Calculated properties

* ZnCu2GeS2Te2 in C2: r2SCAN meta-GGA unit cell volume 360.3 Å³, number of formula units Z 2
* ZnS in P63/mmc: CHGNet 0.3.0 (machine-learned potential) unit cell volume (4 atoms) 67.12 Å³
* YNi4Sn in Cmmm: HISS unit cell volume 178.8 Å³, number of atoms in the cell 12
* GeSc2Te4 in I-4m2: PET-MAD-S 1.6 (machine-learned potential) unit cell volume (14 atoms) 413.4 Å³